First-principles data

P4/nmm LaOF(001) on Pm-3m RuAl(100) was studied in r²SCAN+rVV10 (remark: carriers leaked into the film; this method missed its lab check), where its electronic permittivity of the film along the normal equals 3.15.